First-principles data

formula; symmetry; method; result
CaLaAu2Ge2; P-3m1; r2SCAN; cell volume (Z = 1) 139.2 Å³
ZrSc2Pt3Pd3In3; Imm2; r2SCAN; "cell volume (Z = 2) 422.9 Å³; volume per atom 17.62 Å³"